Computed values

* La5Sn11 (Immm): r²SCAN states at the Fermi level 0.47 per eV per atom
* Fe3Pt (Cmcm): r²SCAN states at the Fermi level 0.61 per eV per atom